{"compound": "In₃Al₃P₃Sb₂As", "space_group": "P31m", "system": "(10-10)-oriented surface, 6.3 Å thick film", "method": "GGA-PBE", "E_vac − E_VBM [eV]": 5.1}
{"compound": "Sc₂GeHfO₇", "space_group": "Cm", "system": "(010)-oriented surface, 13.2 Å thick film", "method": "r²SCAN", "E_vac − E_VBM [eV]": 6.9}